{"compound": "monoclinic Hf3Sr2O8", "space_group": "#12", "method": "DFT (r2SCAN)", "vibrational free energy F_vib at T = 50 K [meV per atom]": 60, "vibrational free energy F_vib at T = 100 K [meV per atom]": 58, "vibrational free energy F_vib at T = 200 K [meV per atom]": 47, "vibrational free energy F_vib at T = 298 K [meV per atom]": 29, "vibrational free energy F_vib at T = 600 K [meV per atom]": -66, "vibrational free energy F_vib at T = 1000 K [meV per atom]": -247}
{"compound": "monoclinic Ba2CoO6H6", "space_group": "#14", "method": "r2SCAN+U", "vibrational free energy F_vib at T = 50 K [meV per atom]": 151, "vibrational free energy F_vib at T = 100 K [meV per atom]": 149, "vibrational free energy F_vib at T = 200 K [meV per atom]": 139, "vibrational free energy F_vib at T = 298 K [meV per atom]": 123, "vibrational free energy F_vib at T = 600 K [meV per atom]": 43, "vibrational free energy F_vib at T = 1000 K [meV per atom]": -111}